{"formula": "Rb2WSCl5", "sg": "I4mm, #107", "xc": "r2SCAN+U+rVV10", "m* of holes parallel to the (001) plane [m_e]": 12, "m_h* (∥ c) [m_e]": 29}
{"formula": "Cu3Mn on amorphous HfO2", "xc": "r2SCAN with HSE06 band edges", "remark": "a learned potential made the glass; doubtful", "p-SBH [eV]": 3.972}
{"formula": "lizardite-1T (Mg3Si2O5(OH)4)", "case": "300 K", "xc": "r2SCAN+rVV10", "median speed of the phonons responsible for heat conduction along the easiest heat-flow direction [km/s]": 3.9}
{"formula": "TlSbP2S6", "sg": "P21, #4", "xc": "r2SCAN+rVV10", "second-order elastic constant C11 [GPa]": 39.5, "second-order elastic constant C12 [GPa]": 15.3, "second-order elastic constant C13 [GPa]": 16.3, "second-order elastic constant C22 [GPa]": 24.4, "second-order elastic constant C23 [GPa]": 18.4, "second-order elastic constant C33 [GPa]": 35.2}
{"formula": "SrCdGe", "sg": "Pnma, #62", "case": "hole carriers", "xc": "r2SCAN + spin-orbit coupling", "remark": "The undoped crystal's own electrons and holes change the coefficient by 10 μV/K or more up to 10²⁰ per cm³ at 300 K, up to 10²⁰ at 600 K and up to 10²¹ at 900 K, and the second set's often at heavier doping and lower temperature too. Those values, of which some even have their sign reversed, hang on the overlap, and on giving electrons and holes the same relaxation time. r2SCAN can close a real gap. HSE06 gives these bands no gap", "S (600 K, doping 1e+18 cm⁻³) [uV/K]": -30, "S (600 K, doping 1e+19 cm⁻³) [uV/K]": -29, "S (600 K, doping 1e+20 cm⁻³) [uV/K]": -9, "S (600 K, doping 1e+21 cm⁻³) [uV/K]": 41}
{"formula": "tin(II) bromide (SnBr2)", "sg": "P-3m1, #164", "case": "two-dimensional (2D) nanosheet, 4L", "xc": "r2SCAN+rVV10", "surface IP [eV]": 6.46}
{"formula": "Hg3ZnSe3Te", "sg": "Pmm2, #25", "xc": "MACE-MPA-0 (machine-learned potential)", "G_VRH [GPa]": 14.54, "Hill-averaged Young's modulus [GPa]": 38.98, "ν_H": 0.340, "longitudinal acoustic velocity (polycrystalline average) [km/s]": 2.933, "polycrystalline shear wave velocity [km/s]": 1.443, "θ_D from elastic constants [K]": 154.1}
{"formula": "LiFeAs2O7", "sg": "C2", "xc": "r2SCAN+U and HSE06", "electronic dielectric constant": 3.48, "real part of the refractive index": 1.86, "linear birefringence": 0.032, "R (below E_g)": 0.091, "electronic polarisability [Å³ per formula unit]": 13.9, "ω_LO,max [cm-1]": 999}